Computed values

| crystal | space group | theory | result |
|---|---|---|---|
| GaV$_{4}$Se$_{8}$ | R3m | DFT-PBE | unit cell volume (hexagonal axes) 798.3 Å³; number of atoms in the cell 39 |
| Co$_{2}$Ag$_{3}$Cu | P2/m | DFT-PBEsol | unit cell volume (6 atoms) 83.34 Å³ |
| BaIr2B2 | Fddd | r2SCAN+SOC | unit cell volume (40 atoms) 643.1 Å³ |
| olivine-type Ca$_{2}$GeS$_{4}$ | - | r2SCAN+rVV10 | unit cell volume 700.8 Å³; number of formula units Z 4 |
| Si$_{11}$C | P3m1 | MACE-MPA-0 (machine-learned potential) | unit cell volume (12 atoms) 226.7 Å³; volume per atom 18.89 Å³ |
| CdAlBr$_{3}$Cl | P$\bar{1}$ | HSE06+D3 | unit cell volume 357.2 Å³; number of atoms in the cell 12 |
| NiCu | I41/amd | EAM (force field) | unit cell volume (Z = 4) 92.63 Å³ |
| Li8BaPt4 | I4/mmm | DFT-r2SCAN | unit cell volume (26 atoms) 435.5 Å³ |
| Cu$_{3}$AsSe$_{4}$ | Pm | DFT-r2SCAN | unit cell volume (8 atoms) 173.5 Å³; volume per atom 21.68 Å³ |
| InAlN2 | P3m1 | PET-OMAD-S (machine-learned potential) | unit cell volume 155.1 Å³; number of formula units Z 3 |
| CsBi2CuSe4 | Cmc21 | r2SCAN+rVV10 | unit cell volume (32 atoms) 927.0 Å³ |
| Ag3Zn3Sn2 | Pmm2 | DFT-PBE | unit cell volume (8 atoms) 155.9 Å³; volume per atom 19.49 Å³ |
| Y$_{2}$NiSi$_{3}$ | P$\bar{6}$m2 | DFT-PBEsol | unit cell volume (6 atoms) 107.9 Å³ |
| BaPdTe | P213 | DFT-r2SCAN | unit cell volume (12 atoms) 370.3 Å³; volume per atom 30.86 Å³ |
| wurtzite ZnTe | P63mc | Stillinger-Weber (force field) | unit cell volume (Z = 2) 113.5 Å³ |
| La$_{2}$CrRu$_{3}$P$_{4}$ | P$\bar{4}$m2 | MACE-MPA-0 (machine-learned potential) | unit cell volume 171.4 Å³; number of formula units Z 1; volume per atom 17.14 Å³ |